DFT results

Ca2O8PdV2 (space group P-1) by r2SCAN => net magnetic moment 0.00 μB/atom
O9Sr3V2Zr (space group C2) by r2SCAN+U => distance to the next valence band of its spin 0.00 eV
Ag3MnF8 (space group C222) by r2SCAN+U (remark: elastically unstable) => density 4.40 g/cm³
Cl2OZn2 (space group Fddd), uniaxial strain ε = +1% along [001] by HSE06 => calculated band gap 3.88 eV
Er2Na3S6Tb (space group C2/m) by HSE06 (remark: 4f levels left out) => calculated least direct gap 3.62 eV
OScSe2Y (space group P4/nmm), 600 K by r2SCAN => lattice thermal conductivity (a) 4.1 W/(m K), lattice thermal conductivity (b) 4.1 W/(m K), lattice thermal conductivity (c) 1.0 W/(m K)
AlCu2InS4 (space group I-42m) by r2SCAN => electron Frohlich coupling 0.359, electron polaron binding 13 meV, electron polaron mass 0.22 m_e, hole Frohlich coupling 0.752, hole polaron binding 28 meV, hole polaron mass 1.0 m_e
B7MoSc3 (space group Cmcm) by r2SCAN => interband ε2 (3 eV) 14, interband ε2 (5 eV) 8.8